Calculated properties

According to r²SCAN with HSE06 band edges, Mn incorporated on the Hf sublattice (Mn_Hf) in CuScHfSe4 in Imma, orthorhombic has a zero-phonon line energy E_ZPL for capture of a hole by the defect with charge -1 of 0.32 eV and a Franck–Condon shift for hole capture at charge -1 of 0.13 eV.
At the DFT (r2SCAN) level, ScMgRhAu in F-43m, cubic shows a g(E_F) of 0.58 per eV per atom.
According to DFT (r2SCAN), LaYCrN4 in P21/m, monoclinic has an incompressibility of 109 GPa.
At the DFT (r2SCAN) level, WCr2Si6 in C222, orthorhombic shows an E(VB) − E(VB−1) of 0.70 eV.
At the HSE06, of the electrons alone, at long wavelengths level, Ho3ScO6 in R-3, rhombohedral shows a birefringence Δn of 0.020 and an optical index n of 1.911.
According to AM05, TaMo3CN in Imm2, orthorhombic has an average DOS within approximately ±0.2 eV of the Fermi level of 0.408 states/eV per atom.
According to r²SCAN+U, PbHgMnO4 in Imma, orthorhombic has an E_form of -1.18 eV per atom.
At the r²SCAN+rVV10 shifted to the HSE06 gap level, LaAgTeSe in P21/c, monoclinic shows a computed offset of the absorption onset above the band gap of 0.08 eV, a direct-transition absorption onset at α = 10 × 10⁴ cm⁻¹ of 2.30 eV, a direct contribution to the absorption coefficient at 589 nm of 3.9 per μm and an ideal solar cell efficiency for a 0.5 μm thick absorber with direct absorption only of 29.5 %.
At the r²SCAN+rVV10 level, Ca2CuO3 (dicalcium cuprate) in Immm, orthorhombic shows an E_form of -2.47 eV per atom.
At the DFT (r2SCAN) level, KMn2P2 in I4/mmm, tetragonal shows a maximum local magnetic moment of 3.45 μ_B, a saturation magnetization of 0.00 T, an abs(P(E_F)) of 0.00 % and an energy advantage of parallel spin alignment over the best alternative arrangement of -297 meV per magnetic atom.
According to DFT (r2SCAN), Rb2TlInF6 in R-3, rhombohedral has a rubidium 4p occupation number per atom of 6.0, a VBM-referenced center of mass of the occupied Rb 4p partial DOS of -8.63 eV, a thallium 6s occupation number per atom of 1.8, a VBM-referenced center of mass of the occupied Tl 6s partial DOS of -1.95 eV, a thallium 6p occupation number per atom of 0.4 and a VBM-referenced center of mass of the occupied Tl 6p partial DOS of -3.14 eV.
At the DFT (r2SCAN) level, Y3S4 in C2/m, monoclinic shows a width of the hyperbolic region of 0.15 eV and a ⟨ε_2^inter⟩ (800–2500 nm) of 3.5.
At the hybrid DFT (HSE06) level, La incorporated on the Y sublattice (La_Y) in Y2Pt2Bi in P4/mbm, tetragonal (site fraction 1/12) shows an average DOS within approximately ±0.4 eV of the Fermi level of 0.334 states/eV per atom.
According to a test of r²SCAN+U's magnetic order (no splitting calculated), VMo2O6 in P42/mnm, tetragonal (remark: not an altermagnet) has an average altermagnetic splitting ⟨ΔE⟩ from HSE06 of 0.000 eV.
According to DFT (r2SCAN), La6Ag5 in Immm, orthorhombic has a C11 of 46.8 GPa, a C12 of 35.5 GPa, a C13 of 21.3 GPa, a C22 of 59.2 GPa, a C23 of 35.0 GPa and a C33 of 60.2 GPa.
At the r²SCAN+rVV10 shifted to the HSE06 gap level, Rb2TlTaS4 in I-4, tetragonal shows a computed offset of the absorption onset above the band gap of 0.23 eV, a direct-transition absorption onset at α = 10 × 10⁴ cm⁻¹ of 3.27 eV, a direct contribution to the absorption coefficient at 589 nm of 0.00 per μm and an ideal solar cell efficiency for a 0.5 μm thick absorber with direct absorption only of 6.5 %.